We ran r²SCAN on As2 Pt1 Ti6 (P-62m) and found that its unscreened plasma energy of the conduction electrons is 3.15 eV, its minimum principal-axis bare plasma energy ħω_p,min is 2.08 eV, its lowest bulk plasmon energy is 17.70 eV, its localized surface plasmon resonance quality factor −ε1/ε2 at 633 nm is 0.16, its fraction of incident sunlight absorbed by an opaque specimen is 41 % and its visible light transmittance of a 10 nm film is 23 %.
We ran r²SCAN on Be2 Cd2 Mg1 Te5 (I-4m2) (shear strain of +2.25% between the [001] and [110] directions) and found that its min. optical phonon freq. at Γ (imag. as negative) is 31.46 cm^-1, its mean electronic dielectric constant ε∞ is 6.726 and its n_avg (long-wavelength limit, mean over directions) is 2.593.